Crystal, Symmetry, Case, Theory, Remark, Result
monoclinic Zn4V2O9, "P21, No. 4", "O-site Cl (Cl_O), Wyckoff position 2a (0.01, 0.18, 0.08)", r²SCAN with HSE06 band edges, further charges may be stable, emission width at 300 K (hole capture at charge 0) 0.65 eV
rhombohedral AgIn4SnS8, "R3m, No. 160", -, r2SCAN, -, resistivity times mean free path along worst axis 72.0 ×10⁻¹⁶ Ω m²
monoclinic Mo6Fe3RhN2, "P21, No. 4", -, r2SCAN, -, mean Bader charge (Mo) 0.69 e; mean Bader charge (Fe) -0.02 e; mean Bader charge (Rh) -0.98 e; mean Bader charge (N) -1.54 e
MnSnO4, I41md, -, r²SCAN+U, -, bulk modulus 218 GPa